{"formula": "monoclinic Dy2GeO5", "sg": "C2/c, No. 15", "xc": "DFT (r2SCAN)", "hydrostatic bulk modulus [GPa]": 74.1}
{"formula": "monoclinic C7H8BrNO2", "sg": "P21/c, No. 14", "xc": "r2SCAN+SOC", "valence spin splitting [meV]": 0.00, "valence spin splitting coefficient α [eV Å]": 0.00, "conduction spin splitting [meV]": 0.00, "conduction spin splitting coefficient α [eV Å]": 0.00}
{"formula": "MgCdZn2S4", "sg": "I-42m", "case": "(102) surface", "xc": "DFT (r2SCAN)", "surface energy [J/m²]": 0.54}
{"formula": "tetragonal Al2Ru2Sc", "sg": "P4/mbm, No. 127", "xc": "DFT (r2SCAN)", "quadrupole coupling size (Ru) [MHz]": 122, "highest NQR line (Ru) [MHz]": 36.7, "field gradient Vzz (Al) [×10²¹ V/m²]": -1.16, "field gradient's asymmetry (Al)": 0.58, "quadrupole coupling size (Al) [MHz]": 4.11, "highest NQR line (Al) [MHz]": 1.16}
{"formula": "monoclinic CoF4Zn", "sg": "C2/c, No. 15", "xc": "r2SCAN+U", "field gradient Vzz (Zn) [×10²¹ V/m²]": -3.50, "field gradient's asymmetry (Zn)": 0.49, "quadrupole coupling size (Zn) [MHz]": 10.3, "highest NQR line (Zn) [MHz]": 2.97, "field gradient Vzz (Co) [×10²¹ V/m²]": 6.43, "field gradient's asymmetry (Co)": 0.42}
{"formula": "Al2Ge2O7", "sg": "P21/c", "case": "(001) surface, ending in half a plane of O over O, from the bulk band edges", "xc": "hybrid DFT (HSE06)", "surface electron affinity [eV]": 4.37}
{"formula": "tetragonal Rh2Si2Zr", "sg": "I4/mmm, No. 139", "xc": "DFT (r2SCAN)", "plasma frequency [eV]": 5.24, "rms Fermi velocity [×10⁵ m/s]": 6.75, "resistivity times mean free path [×10⁻¹⁶ Ω m²]": 12.6, "lowest plasma frequency [eV]": 4.39, "highest plasma frequency [eV]": 6.62, "resistivity times mean free path along best axis [×10⁻¹⁶ Ω m²]": 8.35}
{"formula": "tetragonal Au2RhY", "sg": "P4/mmm, No. 123", "xc": "DFT (r2SCAN)", "states at the Fermi level [per eV per atom]": 0.14}
{"formula": "tetragonal AuIn3Li2Pd2Ti3", "sg": "I-4m2, No. 119", "xc": "DFT (r2SCAN)", "density [g/cm³]": 8.00, "energy above competing phases [meV/atom]": 25, "cohesive energy [eV/atom]": 3.74}
{"formula": "Ti3Pd2Zn", "sg": "Pmmm", "xc": "DFT (r2SCAN)", "formation energy [eV per atom]": -0.44}
{"formula": "rhombohedral Ba3NaS6Sb", "sg": "R-3c, No. 167", "xc": "r2SCAN+rVV10", "nearest neighbours (Sb–S) [Å]": 2.53, "nearest neighbours (Na–S) [Å]": 2.90, "nearest neighbours (Ba–S) [Å]": 3.18}
{"formula": "ZnNiFeF6", "sg": "P42nm", "xc": "r2SCAN+U and HSE06", "highest polar longitudinal frequency [cm-1]": 535}